DFT results

We ran PET-OMat-S (machine-learned potential) on the neutral Si vacancy (next to 4 Si) in SnSi3 (#115) (32-atom supercell, Si-rich conditions) and found that its formation energy E_f is 2.77 eV.
When a neutral Sn antisite on the vanadium site in VSnSe4 (#10) (pure-element reservoirs, 24-atom supercell) is calculated with PBE+D3(BJ), the formation energy E_f is 1.14 eV.
We ran r2SCAN+rVV10 on the neutral Se vacancy in chalcostibite-type CuSbSe2 (Se-rich) and found that its formation energy E_f is 1.93 eV.
We ran DFT (LDA) on the neutral Se vacancy (next to 3 Ti) in TiSnS2Se2 (#156) (pure-element reservoirs, 24-atom supercell) (remark: doubtful: it includes the strain energy of another functional's geometry) and found that its formation energy E_f is 1.99 eV.
When neutral interstitial Cl in Na2CdCl4 (#55) (pure-element reservoirs, 28-atom supercell) is calculated with MACE-MPA-0+D3(BJ) (machine-learned potential) (remark: doubtful), the formation energy E_f is 0.31 eV.
When a neutral Ni antisite on the Mn site in L21 MnNi2In (pure-element reservoirs, 32-atom supercell) is calculated with PET-OMat-S (machine-learned potential), the formation energy E_f is 0.40 eV.
When a neutral Zn antisite on the Li site (site 4 of 4) in Li4Rh2ZnPb (#160) (pure-element reservoirs, 32-atom supercell) is calculated with DFT-PBEsol, the formation energy E_f is -0.20 eV.
We ran SevenNet-0 (machine-learned potential) on the neutral Ba vacancy in Ba2OS (#166) (pure-element reservoirs, 28-atom supercell) and found that its formation energy E_f is 5.08 eV.
When a neutral As vacancy (site 3 of 3) in In3Ga3PAs5 (R3) (24-atom cell, from the pure elements) is calculated with PET-MAD-S 1.6 (machine-learned potential), the formation energy E_f is 3.28 eV.
We ran DFT (r2SCAN) on a neutral F vacancy (site 1 of 3) in MgZn3F8 (Immm) (36-atom cell, from the pure elements) and found that its formation energy E_f is 6.13 eV.
When the neutral Se vacancy (site 3 of 8) in Hf4TiS2Se8 (#156) (pure-element reservoirs, 45-atom supercell) is calculated with DFT-PBE (remark: doubtful: it includes the strain energy of another functional's geometry), the formation energy E_f is 3.55 eV.
We ran DFT (LDA) on a neutral Ca vacancy in Sr2CaO3 (P-3m1) (under -2.4% of biaxial strain in the (0001) plane ({111} on the underlying cubic axes), 24-atom cell, from the pure elements) (remark: doubtful: it includes the strain energy of another functional's geometry) and found that its formation energy E_f is 9.08 eV.